DFT results

CuSi<sub>2</sub>P<sub>3</sub> in Imm2 was studied in HSE06+SOC, where its largest principal hole effective mass equals 2.8 m_0, its hole DOS mass m<sub>dh</sub> equals 0.91 m_0 and its N<sub>v</sub> at 300 K equals 2.2e+19 cm⁻³.
A small hole polaron in Sr<sub>2</sub>GaAlSe<sub>5</sub> in Cmc2<sub>1</sub> was studied in r2SCAN+rVV10, where its trapping energy E<sub>trap</sub> equals 0.14 eV, its energy level above the valence band maximum equals 0.88 eV and its distortion energy E<sub>dist</sub> equals 0.74 eV.
Within r2SCAN, the (111) surface of Ba<sub>2</sub>NiReO<sub>6</sub> in Fm-3m (top layer a half-occupied layer of Ni, then BaO<sub>3</sub>) is found to have an out-of-plane displacement of outer nickel atoms (positive away from the slab centre) of -0.73 Å.
AlPuO<sub>3</sub> in Pm-3m was studied in r2SCAN, where its energy above the convex hull equals 23 meV per atom, its cohesive energy per atom equals 6.48 eV/atom, its crystal density equals 10.09 g cm⁻³ and its ΔE<sub>f</sub> with SOC equals -3.378 eV/atom.
Hg<sub>4</sub>AgAl<sub>3</sub> in P4/mmm was studied in PBEsol, where its density of states within about 0.2 eV of the Fermi energy equals 0.361 states/eV per atom.
Within r2SCAN+rVV10, the I4/mmm In (101)/Pnma PtSi (011) interface is found to have a separation work of 1.57 J m⁻², a shortest interatomic distance across the interface of 2.64 Å and a contact potential of -1.05 eV.
Within r2SCAN+rVV10 shifted to the HSE06 gap, C<sub>14</sub>H<sub>18</sub>O<sub>2</sub> in P-1 is found to have a photon energy hν at the 1 per micron onset of direct absorption of 4.04 eV, a calculated absorption onset relative to the band gap of 0.09 eV, a photon energy hν at the 10 per micron onset of direct absorption of 4.99 eV, an α<sub>dir</sub>(589 nm) of 0.00 per μm and a photovoltaic efficiency limit of a 0.5 μm film from direct optical transitions of 0.0 %.
KUPuBr<sub>6</sub> in P-31c was studied in r2SCAN+U, where its net spin moment equals 1.00 μB/atom.
Mg<sub>8</sub>Zn<sub>2</sub>In in Immm was studied in r2SCAN, where its E<sub>form</sub> equals -0.05 eV/atom.
Hf<sub>2</sub>Zr<sub>2</sub>O in Cmce was studied in r2SCAN, where its bulk modulus K equals 135 GPa.
Within r2SCAN+rVV10, BaMg<sub>2</sub>P<sub>2</sub> in Fddd is found to have an elastic stiffness C11 of 76.1 GPa, an elastic stiffness C12 of 25.1 GPa, an elastic stiffness C13 of 48.2 GPa, an elastic stiffness C22 of 134 GPa, an elastic stiffness C23 of 26.0 GPa and an elastic stiffness C33 of 82.9 GPa.
Within r2SCAN, ordered Mg<sub>0.5</sub>Zn<sub>0.5</sub>In in R-3m is found to have a width of the hyperbolic region of 0.00 eV and an average interband contribution to Im(ε) in the 800–2500 nm range of 57.
Within HSE06, Sn on Sb's site in Ba2AgSb in Fm-3m is found to have a (-/0) CTL above the VBM of 0.00 eV and a (-/0) CTL below the CBM of 0.48 eV.
Within r2SCAN with HSE06 band edges, Li on Be's site in BeSiAsP in I212121 (in the growth that favours it most) is found to have a formation energy (charge 0, Fermi level at VBM) of 1.69 eV and a formation energy (charge -1, Fermi level at VBM) of 1.75 eV.
Within r2SCAN, RuRhZnSb in F-43m is found to have a DOS(E<sub>F</sub>) (with SOC) of 0.44 per eV per atom.
Within HSE06, K<sub>2</sub>FeF<sub>5</sub> in C2/m is found to have a calculated minimum direct band gap of 5.35 eV.